Calculated properties

CaNb2In4 (No. 139) by DFT (PBEsol) => cell volume (14 atoms) 303.4 Å³, volume per atom 21.67 Å³
WNb2 (No. 164) by SevenNet-0 (machine-learned potential) => cell volume 52.53 Å³, number of atoms in the cell 3
CaSi2B2O8 (No. 2) by r2SCAN meta-GGA => cell volume (Z = 2) 216.8 Å³, volume per atom 8.340 Å³
Ga7P2As2Sb3 (No. 119) by PET-MAD-S 1.6 (machine-learned potential) => cell volume 685.9 Å³, number of formula units Z 2, volume per atom 24.50 Å³
Pb2SeTe (No. 156) by WC => cell volume 153.8 Å³, number of formula units Z 1
Sr3Mn2O6 (R-3c) by r²SCAN+U => cell volume (hexagonal axes) 876.5 Å³, number of atoms in the cell 66
In2PAs (No. 160) by DFT (PBEsol) => cell volume (hexagonal axes) 642.3 Å³, number of formula units Z 6
Mo4S5Se3 (No. 8) by rVV10 => cell volume (24 atoms) 470.6 Å³
SrPbNb2O8 (C2/m) by HSE06 hybrid DFT => cell volume 414.5 Å³, number of formula units Z 2, volume per atom 17.27 Å³
normal spinel Li2ZnCl4 by r²SCAN+rVV10 => cell volume 1076 Å³, number of atoms in the cell 56, volume per atom 19.22 Å³
CoPt5Ni4 (P4/mmm) by r2SCAN meta-GGA => cell volume 131.7 Å³, number of formula units Z 1
MnIr2Al3 (No. 123) by r2SCAN meta-GGA => cell volume (6 atoms) 81.36 Å³
Pt2Ge3 (P63/mmc) by AM05 => cell volume 175.2 Å³, number of atoms in the cell 10
rutile-type IrO2 by r²SCAN+D3 => cell volume 63.30 Å³, number of formula units Z 2, volume per atom 10.55 Å³
ThCr2Si2-type SmIr2Si2 by r2SCAN meta-GGA => cell volume 167.6 Å³, number of atoms in the cell 10, volume per atom 16.76 Å³
MgCdB4 (No. 47) by r2SCAN meta-GGA => cell volume 61.82 Å³, number of atoms in the cell 6
Zr2PtCuAl4 (No. 38) by r²SCAN+SOC => cell volume 266.2 Å³, number of atoms in the cell 16
Zr2WN3 (No. 71) by r²SCAN-L => cell volume (Z = 2) 137.3 Å³
C10H12O3 (No. 4) by r²SCAN+rVV10 => cell volume (50 atoms) 420.0 Å³
ScZr2N3 (No. 12) by PET-OMat-S (machine-learned potential) => cell volume (12 atoms) 143.1 Å³
SiO2 (Cc) by r2SCAN meta-GGA => cell volume (24 atoms) 359.8 Å³
Al2SSe (No. 187) by PBE+D3(BJ) => cell volume 183.8 Å³, number of formula units Z 2
Sr5Cr5O14 (No. 166) by r2SCAN meta-GGA => cell volume (hexagonal axes, 72 atoms) 901.4 Å³
NiPt (No. 156) by DFT (PBEsol) => cell volume (Z = 3) 78.25 Å³
BaPbIrGe2 (No. 107) by optB88-vdW => cell volume (Z = 2) 247.7 Å³
RhGeTe (No. 61) by r²SCAN+rVV10 => cell volume (Z = 8) 471.1 Å³, volume per atom 19.63 Å³
BiPdO2Br (No. 107) by r²SCAN+rVV10 => cell volume (Z = 2) 177.6 Å³
NaBaOH (P4/nmm) by DFT (PBEsol) => cell volume (Z = 2) 134.4 Å³, volume per atom 16.80 Å³
Sc2HfZr3Al6 (No. 44) by DFT (PBEsol) => cell volume 448.7 Å³, number of formula units Z 2
Ti5NbC3 (P31m) by SevenNet-0 (machine-learned potential) => cell volume 120.8 Å³, number of atoms in the cell 9
SnSiGe2O8 (Immm) by DFT (PBEsol) => cell volume (24 atoms) 233.5 Å³, volume per atom 9.730 Å³
IrWSe5 (No. 2) by r²SCAN+rVV10 => cell volume 1192 Å³, number of formula units Z 8, volume per atom 21.28 Å³